Simulation summary

KNiCl3 (P6_3cm); HSE06; calculated smallest direct gap: 4.50 eV
Tl2TiBr2F4 (I4/mmm); r²SCAN; calculated smallest direct gap: 2.48 eV; calculated SOC-corrected band gap: 2.38 eV